Within r2SCAN+U, CrO4Sb [I4_1md] is found to have a cell volume (24 atoms) of 259.9 Å³ and a volume per atom of 10.83 Å³.

Within SevenNet-l3i5 (machine-learned potential), Ca2TiMoO6 [Fm-3m] is found to have a cell volume (40 atoms) of 497.0 Å³.

Within HSE06, As4HgIn4O [R3m] is found to have a cell volume (hexagonal axes, 30 atoms) of 794.0 Å³.

Within PET-OMat-S (machine-learned potential), As3Ga4N [P-43m] is found to have a cell volume of 161.9 Å³ and a number of formula units Z of 1.

zinc-blende BiGa was studied in GGA-PBEsol, where its cell volume equals 253.2 Å³ and its number of formula units Z equals 4.

AlB2P3 [P3m1] was studied in r²SCAN, where its cell volume equals 86.68 Å³, its number of atoms in the cell equals 6 and its volume per atom equals 14.45 Å³.

PbSe6Sr5 [P-31m] was studied in PET-MAD-S 1.6 (machine-learned potential), where its cell volume equals 371.4 Å³, its number of atoms in the cell equals 12 and its volume per atom equals 30.95 Å³.

Within GGA-PBEsol, N8UW3 [Pm-3m] is found to have a cell volume of 122.3 Å³, a number of atoms in the cell of 12 and a volume per atom of 10.19 Å³.

Within optB88-vdW, Cl2NbS2 [C2/m] is found to have a cell volume (20 atoms) of 437.8 Å³.

MoSTe [R3m] was studied in PBE+D3(BJ), where its cell volume (hexagonal axes, Z = 3) equals 183.2 Å³.

Within r2SCAN+rVV10, Cs3NpS9U2 [P-3m1] is found to have a cell volume of 427.3 Å³, a number of formula units Z of 1 and a volume per atom of 28.49 Å³.

Within r²SCAN, Pd6Cu5Te [Immm] is found to have a cell volume (24 atoms) of 338.4 Å³.

Within GGA-PBE, Ba2MnAs2 [Ibam] is found to have a cell volume of 615.4 Å³ and a number of formula units Z of 4.

Within EAM (force field), hcp Pb [P6_3/mmc] is found to have a cell volume of 60.86 Å³ and a number of atoms in the cell of 2.

Within GGA-PBE, C3Ge2Si4Sn3 [Cm] is found to have a cell volume of 447.2 Å³ and a number of formula units Z of 2.

HgS [P6_3mc] was studied in Stillinger-Weber (force field), where its cell volume (Z = 10) equals 502.5 Å³.